DFT (r2SCAN) gives a random alloy of Gd0.25Sc0.75AlO3 [Pnma] an enthalpy of mixing of 24.5 meV/atom, a regular-solution coefficient of the mixing energy of 0.653 eV per shared site, a total spin moment per atom of 0.00 μB/atom, a crystallographic density D_x of 5.12 g/cm³ and a relative excess volume V^E/V_Vegard of 0.6 %.
DFT (r2SCAN) gives tetragonal AuCu2Pd9 [P4/mmm, #123] a net spin magnetic moment including spin–orbit interaction of 0.14 μB per formula unit.
DFT (r2SCAN) gives Ag2MgHgCl6 [R3] a formation enthalpy of -1.10 eV atom⁻¹.
DFT (r2SCAN) predicts that cubic InNi4Sb12 [Im-3, #204] has a ħω_p of 3.81 eV, a Fermi velocity v_F (rms) of 4.65 ×10⁵ m/s and a ρλ of 17.0 ×10⁻¹⁶ Ω m².
DFT (r2SCAN) gives the (20-1) surface of Ti3Se4 [C2/m] (ending in Se over Se and Ti) a mean of the two principal surface stresses (tension positive) of 0.8 N/m.
hybrid DFT (HSE06) predicts that a vacant P site complexed with substitutional Cd on the Ga site (Vac_P–Cd_Ga) in zinc-blende GaP [F-43m, #216] has a total magnetisation (charge state +2) of 0 μB, a total magnetisation (charge state 0) of 0 μB, a total magnetisation (charge state -1) of 1 μB and a total magnetisation (charge state -2) of 0 μB.
DFT (r2SCAN) gives orthorhombic Nb2BaO6 [C2221, #20] (remark: signs depend on the cell's orientation) a piezoelectric strain tensor component d14 of -4.4 pC/N, a piezoelectric strain tensor component d25 of -1.1 pC/N and a piezoelectric strain tensor component d36 of -2.4 pC/N.
r²SCAN with spin–orbit coupling gives Sr3Mo2N6 [Imm2] (remark: The undoped crystal's own electrons and holes change the coefficient by 10 μV/K or more up to 10¹⁸ per cm³ at 900 K, and the second set's often at heavier doping and lower temperature too. Those values hang on the gap, and on giving electrons and holes the same relaxation time. r2SCAN usually makes a gap too narrow. HSE06 gives these bands a gap of 2.00 eV) an undoped thermopower at 900 K with ∇T along a of -753 uV/K, an undoped thermopower at 900 K with ∇T along b of 292 uV/K and an intrinsic c-axis thermopower at 900 K of 410 uV/K.
DFT (r2SCAN) predicts that PbSb2O6-type CaSb2O6 [P-31m, #162] (at 300 K) has a 50% quantile of the κ_L-weighted phonon frequency distribution for a 100 nm grain size of 106 cm⁻¹ and a 90% quantile of the κ_L-weighted phonon frequency distribution for a 100 nm grain size of 289 cm⁻¹.
hybrid DFT (HSE06) predicts that ZrNb2VN4 [P2/m] (spins alternating (001) planes) has a theoretical energy band gap of 0.00 eV.
DFT (r2SCAN) gives orthorhombic Au4Ag [Immm, #71] a compression modulus of 145 GPa.
r²SCAN+rVV10 with HSE06 band edges predicts that orthorhombic SrGa2Te4 (010) deposited on rhombohedral Ba2NF (01-12), fit 2 has a valence-band edge of SrGa2Te4 above that of Ba2NF of -0.527 eV and a conduction-band edge of SrGa2Te4 above that of Ba2NF of -1.52 eV.